First-principles data

Formula	Space group	System	Functional	Result
orthorhombic Cu₂MgSiSe₂S₂(001) surface	#42	outermost layer half a plane of Cu, subsurface 2 S, from the bulk band edges	r2SCAN	E_vac − E_CBM 3.20 eV
monoclinic WMnP (tungsten manganese phosphide)	#11	-	r2SCAN	PDOS(EF) of tungsten 5d orbitals per eV per atom of W 0.84; PDOS(EF) of manganese 3d orbitals per eV per atom of Mn 0.76; PDOS(EF) of phosphorus 3p orbitals per eV per atom of P 0.093